Calculated properties

[HSE06+SOC] Ag1 Au1 O2 (space group P21/c), electrons in the conduction band: maximum power factor per unit relaxation time (PF/τ) at 300 K = 12 ×10¹⁰ W/(m K² s), maximum power factor per unit relaxation time (PF/τ) at 600 K = 30 ×10¹⁰ W/(m K² s), maximum power factor per unit relaxation time (PF/τ) at 900 K = 47 ×10¹⁰ W/(m K² s)
[HSE06+SOC] ScSbSe3 (space group R3m), electrons: maximum power factor per unit relaxation time (PF/τ) at 300 K = 8.5 ×10¹⁰ W/(m K² s), maximum power factor per unit relaxation time (PF/τ) at 600 K = 25 ×10¹⁰ W/(m K² s), maximum power factor per unit relaxation time (PF/τ) at 900 K = 41 ×10¹⁰ W/(m K² s)
[r²SCAN+SOC] Al1 Mn1 Si1 (space group I4mm), electrons in the conduction band (remark: The undoped crystal's own electrons and holes change the coefficient by 10 μV/K or more up to 10¹⁸ per cm³ at 600 K and up to 10¹⁹ at 900 K, and the second set's often at heavier doping and lower temperature too. Those values hang on the gap, and on giving electrons and holes the same relaxation time. HSE06 gives these bands a gap of 2.00 eV): maximum power factor per unit relaxation time (PF/τ) at 300 K = 38 ×10¹⁰ W/(m K² s), maximum power factor per unit relaxation time (PF/τ) at 600 K = 78 ×10¹⁰ W/(m K² s), maximum power factor per unit relaxation time (PF/τ) at 900 K = 100 ×10¹⁰ W/(m K² s)
[r²SCAN+SOC] Ba1 Mg1 Si1 (space group P4/nmm), p-type carriers (remark: The undoped crystal's own electrons and holes change the coefficient by 10 μV/K or more up to 10²⁰ per cm³ at 300 K, up to 10²⁰ at 600 K and up to 10²¹ at 900 K, and the second set's often at heavier doping and lower temperature too. Those values hang on the overlap, and on giving electrons and holes the same relaxation time. r2SCAN can close a real gap. HSE06 gives these bands no gap): maximum power factor per unit relaxation time (PF/τ) at 300 K = 2.2 ×10¹⁰ W/(m K² s), maximum power factor per unit relaxation time (PF/τ) at 600 K = 6.1 ×10¹⁰ W/(m K² s), maximum power factor per unit relaxation time (PF/τ) at 900 K = 11 ×10¹⁰ W/(m K² s)
[HSE06+SOC] ordered CuGa0.5Al0.5SeS (space group C2), p-type carriers: maximum power factor per unit relaxation time (PF/τ) for Seebeck magnitudes ≥ 100 μV/K at 300 K = 13 ×10¹⁰ W/(m K² s)
[HSE06+SOC] CsCO2N5 (space group C2/c), electrons (remark: The electrons are so heavy that they may hop rather than move in bands, which the calculation assumes): maximum power factor per unit relaxation time (PF/τ) at 300 K = 3.0 ×10¹⁰ W/(m K² s), maximum power factor per unit relaxation time (PF/τ) at 600 K = 4.7 ×10¹⁰ W/(m K² s), maximum power factor per unit relaxation time (PF/τ) at 900 K = 4.8 ×10¹⁰ W/(m K² s)
[r²SCAN+SOC] In2 S8 Zn5 (space group I-4m2), p-type carriers: maximum power factor per unit relaxation time (PF/τ) at 300 K = 17 ×10¹⁰ W/(m K² s), maximum power factor per unit relaxation time (PF/τ) at 600 K = 38 ×10¹⁰ W/(m K² s), maximum power factor per unit relaxation time (PF/τ) at 900 K = 47 ×10¹⁰ W/(m K² s)
[HSE06+SOC] Au2 F8 Mg1 (space group P21/c), p-type carriers (remark: The holes are so heavy that they may hop rather than move in bands, which the calculation assumes): maximum power factor per unit relaxation time (PF/τ) at 300 K = 19 ×10¹⁰ W/(m K² s), maximum power factor per unit relaxation time (PF/τ) at 600 K = 26 ×10¹⁰ W/(m K² s), maximum power factor per unit relaxation time (PF/τ) at 900 K = 25 ×10¹⁰ W/(m K² s)
[r²SCAN+SOC] Be1 Hg3 Te4 (space group P-43m), p-type carriers (remark: The undoped crystal's own electrons and holes change the coefficient by 10 μV/K or more up to 10¹⁹ per cm³ at 600 K and up to 10¹⁹ at 900 K, and the second set's often at heavier doping and lower temperature too. Those values, of which some even have their sign reversed, hang on the gap, and on giving electrons and holes the same relaxation time. r2SCAN usually makes a gap too narrow. HSE06 gives these bands a gap of 0.63 eV): maximum power factor per unit relaxation time (PF/τ) for Seebeck magnitudes ≥ 100 μV/K at 600 K = 18 ×10¹⁰ W/(m K² s)
[HSE06+SOC] F4 K2 Zn1 (space group I4/mmm), p-type carriers: maximum power factor per unit relaxation time (PF/τ) for Seebeck magnitudes ≥ 100 μV/K at 300 K = 8.3 ×10¹⁰ W/(m K² s)
[HSE06+SOC] MgAl2S4 (space group Pnma), electrons: maximum power factor per unit relaxation time (PF/τ) at 300 K = 7.4 ×10¹⁰ W/(m K² s), maximum power factor per unit relaxation time (PF/τ) at 600 K = 19 ×10¹⁰ W/(m K² s)
[r²SCAN+SOC] Au1 P1 Sr2 (space group P21/m), p-type carriers (remark: The undoped crystal's own electrons and holes change the coefficient by 10 μV/K or more up to 10¹⁹ per cm³ at 900 K, and the second set's often at heavier doping and lower temperature too. Those values hang on the gap, and on giving electrons and holes the same relaxation time. r2SCAN usually makes a gap too narrow. HSE06 gives these bands a gap of 1.18 eV): maximum power factor per unit relaxation time (PF/τ) at 300 K = 19 ×10¹⁰ W/(m K² s), maximum power factor per unit relaxation time (PF/τ) at 600 K = 44 ×10¹⁰ W/(m K² s), maximum power factor per unit relaxation time (PF/τ) at 900 K = 58 ×10¹⁰ W/(m K² s)
[r²SCAN+SOC] Ba1 Se3 Ta1 (space group P63/mmc), p-type carriers (remark: The undoped crystal's own electrons and holes change the coefficient by 10 μV/K or more up to 10²¹ per cm³ at 300 K, up to 10²¹ at 600 K and up to 10²¹ at 900 K, and the second set's often at heavier doping and lower temperature too. Those values, of which some even have their sign reversed, hang on the overlap, and on giving electrons and holes the same relaxation time. r2SCAN can close a real gap): maximum power factor per unit relaxation time (PF/τ) at 300 K = 0.090 ×10¹⁰ W/(m K² s), maximum power factor per unit relaxation time (PF/τ) at 600 K = 0.19 ×10¹⁰ W/(m K² s), maximum power factor per unit relaxation time (PF/τ) at 900 K = 0.10 ×10¹⁰ W/(m K² s)
[r²SCAN+SOC] Ba(C2H2O4)(C2O4)·2H2O (space group C2/c), electrons in the conduction band (remark: The electrons are so heavy that they may hop rather than move in bands, which the calculation assumes): maximum power factor per unit relaxation time (PF/τ) at 300 K = 6.4 ×10¹⁰ W/(m K² s), maximum power factor per unit relaxation time (PF/τ) at 600 K = 5.1 ×10¹⁰ W/(m K² s), maximum power factor per unit relaxation time (PF/τ) at 900 K = 3.9 ×10¹⁰ W/(m K² s)
[HSE06+SOC] Cl1 O3 Pb1 V1 (space group Pnma), electrons in the conduction band: maximum power factor per unit relaxation time (PF/τ) at 300 K = 9.7 ×10¹⁰ W/(m K² s), maximum power factor per unit relaxation time (PF/τ) at 600 K = 13 ×10¹⁰ W/(m K² s), maximum power factor per unit relaxation time (PF/τ) at 900 K = 12 ×10¹⁰ W/(m K² s)
[r²SCAN+SOC] ordered Sr0.8Ca0.2S (space group I4/mmm), electrons in the conduction band: maximum power factor per unit relaxation time (PF/τ) at 300 K = 10 ×10¹⁰ W/(m K² s), maximum power factor per unit relaxation time (PF/τ) at 600 K = 25 ×10¹⁰ W/(m K² s), maximum power factor per unit relaxation time (PF/τ) at 900 K = 45 ×10¹⁰ W/(m K² s)
[HSE06+SOC] SrMg2Ga2N4 (space group Cm), holes: maximum power factor per unit relaxation time (PF/τ) at 300 K = 26 ×10¹⁰ W/(m K² s), maximum power factor per unit relaxation time (PF/τ) at 600 K = 53 ×10¹⁰ W/(m K² s), maximum power factor per unit relaxation time (PF/τ) at 900 K = 70 ×10¹⁰ W/(m K² s)
[HSE06+SOC] Mo1 N2 Zn1 (space group P63mc), p-type carriers: maximum power factor per unit relaxation time (PF/τ) at 300 K = 2.9 ×10¹⁰ W/(m K² s)
[HSE06+SOC] euclase (BeAlSiO4(OH)), p-type carriers: maximum power factor per unit relaxation time (PF/τ) at 300 K = 17 ×10¹⁰ W/(m K² s), maximum power factor per unit relaxation time (PF/τ) at 600 K = 26 ×10¹⁰ W/(m K² s), maximum power factor per unit relaxation time (PF/τ) at 900 K = 29 ×10¹⁰ W/(m K² s)
[HSE06+SOC] Li7TaO6 (space group R3), holes: maximum power factor per unit relaxation time (PF/τ) at 300 K = 6.5 ×10¹⁰ W/(m K² s), maximum power factor per unit relaxation time (PF/τ) at 600 K = 17 ×10¹⁰ W/(m K² s), maximum power factor per unit relaxation time (PF/τ) at 900 K = 21 ×10¹⁰ W/(m K² s)
[HSE06+SOC] ordered GeSe0.2S0.8 (space group C2/m), electrons in the conduction band: maximum power factor per unit relaxation time (PF/τ) for Seebeck magnitudes ≥ 100 μV/K at 300 K = 8.0 ×10¹⁰ W/(m K² s), maximum power factor per unit relaxation time (PF/τ) for Seebeck magnitudes ≥ 100 μV/K at 600 K = 38 ×10¹⁰ W/(m K² s)
[DFT-HSE06] MgAgAs-type TmAuSn, p-type carriers: maximum power factor per unit relaxation time (PF/τ) at 300 K = 12 ×10¹⁰ W/(m K² s), maximum power factor per unit relaxation time (PF/τ) at 600 K = 31 ×10¹⁰ W/(m K² s), maximum power factor per unit relaxation time (PF/τ) at 900 K = 53 ×10¹⁰ W/(m K² s)
[HSE06+SOC] La2AlN3 (space group C2/c), holes: maximum power factor per unit relaxation time (PF/τ) at 300 K = 14 ×10¹⁰ W/(m K² s), maximum power factor per unit relaxation time (PF/τ) at 600 K = 25 ×10¹⁰ W/(m K² s), maximum power factor per unit relaxation time (PF/τ) at 900 K = 32 ×10¹⁰ W/(m K² s)
[HSE06+SOC] Ag2 Ge1 In2 Se6 (space group Cc), p-type carriers: maximum power factor per unit relaxation time (PF/τ) for Seebeck magnitudes ≥ 100 μV/K at 300 K = 7.0 ×10¹⁰ W/(m K² s)